Q: What does r²SCAN give for a (100) slab of MnNb₂Se₄ (C2/m) (terminated by half a plane of Mn, with Se beneath)?
A: The mean of the two principal surface stresses (tension positive) is 0.4 N/m.

Task: estimate the r²SCAN result for a (101) slab of SrCoZnP (P4/nmm) (3.5 Å slab).
Answer: net spin moment 0.16 μB/atom

Q: What does r2SCAN+U give for Ag₂HfVO₅ (P3̄)?
A: The mass per unit volume is 6.17 g cm⁻³, the energy relative to competing phases is 86 meV/atom and the total DOS at the Fermi energy is 0.04 per eV per atom.

Task: estimate the PBEsol+DMFT result for Lu₄FeZn₃ (P4/mmm).
Answer: highest long-lived on-site d-electron moment in the paramagnetic (PM) phase 0.633 Bohr magnetons, instantaneous d-shell moment (maximum over sites) 1.816 Bohr magnetons and quasiparticle mass renormalisation 1.200

Task: estimate the r2SCAN+rVV10 result for P63/mmc Mg(0001) on Pnma SrRuO3(100).
Answer: work per unit area to separate the interface into two free surfaces 2.55 J m⁻², shortest interatomic distance across the interface 1.93 Å and work function difference (Mg minus SrRuO₃) -1.07 eV

Task: estimate the r²SCAN result for Ag3Zn3Ga (P-1).
Answer: mean Bader atomic volume of silver 18.2 Å^3, mean Bader atomic volume of zinc 14.2 Å^3 and mean Bader atomic volume of gallium 16.6 Å^3

Task: estimate the r2SCAN+rVV10 result for ZnGeSe₂ (R3m).
Answer: B/G ratio 2.22, longitudinal wave speed cL 3.87 km/s, S-wave velocity VS 2.05 km/s, mean sound velocity vm 2.29 km/s, Debye temperature θD 238 K and minimum lattice thermal conductivity κ_min 0.54 W m⁻¹ K⁻¹

Q: What does r²SCAN give for Au₇Al (Fm3̄m)?
A: The λ at the reflectance dip is 480 nm and the reflectance at the dip is 48 %.